Calculated properties

Calculations on Ca₂CoSi₂O₇ [P4̄2₁m, No. 113] with PBEsol+DMFT at 600 K yield a percentage of magnetic-ion-derived states at the poorer edge of the DMFT gap Eg, reported as 0 if Eg is zero or set by a wide band of 4 %.
Calculations on a (103)-oriented surface of hafnium tin oxide (Hf₂SnO₂) [I4/mmm, No. 139] with r²SCAN yield a WF of 3.88 eV.
Calculations on scandium indium selenide (Sc₃In₂Se₆) [C2/m, No. 12] with r2SCAN+rVV10 yield a ρλ figure of merit along the worst transport axis of 65.0 ×10⁻¹⁶ Ω m².
Calculations on Cu3Ni(OH)6Cl2 [R-3m] with r2SCAN+U (remark: without LO-TO splitting) yield a highest-frequency Γ mode without LO–TO splitting of 3490 cm-1.